DFT results

| crystal | symmetry | functional | shear modulus G [GPa] | Young modulus [GPa] |
|---|---|---|---|---|
| ordered In0.25Ga0.75Se | P6_3mc, hexagonal | r2SCAN meta-GGA | 14 | 34 |